Formula, Space group, Method, Result
TlAgZn2Se4, I-42m, r²SCANh, net moment 0.00 μB/formula unit
NbWO5, "C2/c, monoclinic", r²SCAN+U, magnetic moment 0.00 μB per formula unit
Li2PtGe2, "I4_1/amd, tetragonal", r2SCAN, total spin moment 0.00 μB per formula unit
Y2CTe, R-3m, r2SCAN, total magnetic moment 0.00 μB per formula unit